{"compound": "ScZrZn6", "space_group": "Amm2", "method": "DFT-r2SCAN", "energy above hull [meV/atom]": 15, "cohesive energy [eV/atom]": 2.64, "states at Fermi level [per eV per atom]": 0.35, "unenhanced Sommerfeld coefficient [mJ/(mol K²)]": 6.56, "density [g/cm³]": 6.84}
{"compound": "Ta5Cr3", "space_group": "No. 123", "system": "lattice parameters set to Ta5Mo3 values", "method": "PBEsol+DMFT", "electronic heat capacity coefficient γ [mJ/(mol K²)]": 28.320}
{"compound": "ZnMoO3", "space_group": "No. 161", "method": "PBEsol+DMFT", "electronic heat capacity coefficient γ [mJ/(mol K²)]": 15.635}
{"compound": "Sr2ZnGe2Si", "space_group": "No. 194", "method": "DFT-r2SCAN", "energy above hull [meV/atom]": 21, "cohesive energy [eV/atom]": 3.47, "states at Fermi level [per eV per atom]": 0.08, "unenhanced Sommerfeld coefficient [mJ/(mol K²)]": 1.14, "density [g/cm³]": 4.68}
{"compound": "amorphous AlMgO (atomic ratio Al:Mg:O = 28.6:14.3:57.1)", "method": "r²SCAN+rVV10", "remark": "a learned potential made the glass", "vibrational entropy at 300 K [k_B per atom]": 1.70, "zero-point energy [meV/atom]": 86.3}
{"compound": "TaMo2B2(100) surface", "space_group": "No. 127", "system": "6.1 Å thick film", "method": "PBEsol+DMFT", "electronic heat capacity coefficient γ [mJ/(mol K²)]": 12.205}
{"compound": "Ba3AgAu", "space_group": "No. 2", "method": "DFT-r2SCAN", "energy above hull [meV/atom]": 27, "cohesive energy [eV/atom]": 2.90, "states at Fermi level [per eV per atom]": 0.89, "unenhanced Sommerfeld coefficient [mJ/(mol K²)]": 10.55, "density [g/cm³]": 5.71, "formation energy with spin-orbit coupling [eV/atom]": -0.416}
{"compound": "iron trihydride (FeH3)", "space_group": "No. 221", "method": "PBEsol+DMFT", "electronic heat capacity coefficient γ [mJ/(mol K²)]": 8.736}
{"compound": "amorphous InHfOx (In:Hf = 70:30)", "method": "r²SCAN+rVV10", "remark": "a learned potential made the glass", "vibrational entropy at 300 K [k_B per atom]": 2.68, "zero-point energy [meV/atom]": 61.6}
{"compound": "Y2CrPt9", "space_group": "No. 123", "method": "DFT-r2SCAN", "energy above hull [meV/atom]": 30, "cohesive energy [eV/atom]": 6.02, "states at Fermi level [per eV per atom]": 0.90, "unenhanced Sommerfeld coefficient [mJ/(mol K²)]": 25.3, "density [g/cm³]": 16.71, "formation energy with spin-orbit coupling [eV/atom]": -0.751}
{"compound": "Nb2RuB2", "space_group": "No. 127", "method": "DFT-r2SCAN", "energy above hull [meV/atom]": 44, "cohesive energy [eV/atom]": 6.99, "states at Fermi level [per eV per atom]": 0.48, "unenhanced Sommerfeld coefficient [mJ/(mol K²)]": 5.60, "density [g/cm³]": 8.64}
{"compound": "La11Cu4Zn9", "space_group": "No. 65", "method": "DFT-r2SCAN", "energy above hull [meV/atom]": 28, "cohesive energy [eV/atom]": 3.27, "states at Fermi level [per eV per atom]": 0.82, "unenhanced Sommerfeld coefficient [mJ/(mol K²)]": 46.3, "density [g/cm³]": 6.71}
{"compound": "La2AgSn2", "space_group": "No. 127", "method": "DFT-r2SCAN", "energy above hull [meV/atom]": 123, "cohesive energy [eV/atom]": 4.13, "states at Fermi level [per eV per atom]": 0.60, "unenhanced Sommerfeld coefficient [mJ/(mol K²)]": 7.10, "density [g/cm³]": 7.08, "formation energy with spin-orbit coupling [eV/atom]": -0.681}
{"compound": "BaCaCdSb2", "space_group": "No. 36", "method": "r²SCAN+rVV10", "vibrational entropy (50 K) [J/(mol K)]": 38.5, "vibrational entropy (100 K) [J/(mol K)]": 96.5, "vibrational entropy (200 K) [J/(mol K)]": 173.0, "vibrational entropy (298 K) [J/(mol K)]": 221.0, "vibrational entropy (600 K) [J/(mol K)]": 307.0, "vibrational entropy (1000 K) [J/(mol K)]": 370.5}
{"compound": "Sc4PtSnO", "space_group": "Cmcm", "method": "DFT-r2SCAN", "energy above hull [meV/atom]": 107, "cohesive energy [eV/atom]": 5.52, "states at Fermi level [per eV per atom]": 0.48, "unenhanced Sommerfeld coefficient [mJ/(mol K²)]": 7.98, "density [g/cm³]": 6.35, "formation energy with spin-orbit coupling [eV/atom]": -1.539}
{"compound": "Pt4NiGa", "space_group": "No. 65", "method": "PBEsol+DMFT", "electronic heat capacity coefficient γ [mJ/(mol K²)]": 20.898}
{"compound": "Sc2Pd2Ge", "space_group": "No. 15", "method": "DFT-r2SCAN", "energy above hull [meV/atom]": 40, "cohesive energy [eV/atom]": 4.93, "states at Fermi level [per eV per atom]": 0.42, "unenhanced Sommerfeld coefficient [mJ/(mol K²)]": 4.95, "density [g/cm³]": 7.07}
{"compound": "HfTiSi", "space_group": "Fmmm", "method": "PBEsol+DMFT", "electronic heat capacity coefficient γ [mJ/(mol K²)]": 4.053}
{"compound": "LaCoPdP2", "space_group": "P4/nmm", "system": "(110) surface, 4.1 Å film", "method": "PBEsol+DMFT", "electronic heat capacity coefficient γ [mJ/(mol K²)]": 6.560}
{"compound": "U2PS", "space_group": "No. 166", "method": "DFT-r2SCAN", "energy above hull [meV/atom]": 0.0, "cohesive energy [eV/atom]": 5.90, "states at Fermi level [per eV per atom]": 0.64, "unenhanced Sommerfeld coefficient [mJ/(mol K²)]": 6.04, "density [g/cm³]": 9.95, "formation energy with spin-orbit coupling [eV/atom]": -1.583}
{"compound": "ordered HgTe0.25S0.75", "space_group": "No. 31", "method": "r²SCAN+rVV10", "vibrational entropy (50 K) [J/(mol K)]": 28.6, "vibrational entropy (100 K) [J/(mol K)]": 49.4, "vibrational entropy (200 K) [J/(mol K)]": 77.8, "vibrational entropy (298 K) [J/(mol K)]": 96.2, "vibrational entropy (600 K) [J/(mol K)]": 130.2, "vibrational entropy (1000 K) [J/(mol K)]": 155.6}
{"compound": "Mo3VS8", "space_group": "No. 25", "method": "PBEsol+DMFT", "electronic heat capacity coefficient γ [mJ/(mol K²)]": 7.92}
{"compound": "ZrPd4Pt", "space_group": "No. 65", "method": "DFT-r2SCAN", "energy above hull [meV/atom]": 0.0, "cohesive energy [eV/atom]": 5.30, "states at Fermi level [per eV per atom]": 0.39, "unenhanced Sommerfeld coefficient [mJ/(mol K²)]": 5.58, "density [g/cm³]": 12.5, "formation energy with spin-orbit coupling [eV/atom]": -0.663}
{"compound": "ScNi4As2", "space_group": "No. 136", "method": "DFT-r2SCAN", "energy above hull [meV/atom]": 0.0, "cohesive energy [eV/atom]": 4.66, "states at Fermi level [per eV per atom]": 0.63, "unenhanced Sommerfeld coefficient [mJ/(mol K²)]": 10.29, "density [g/cm³]": 7.75}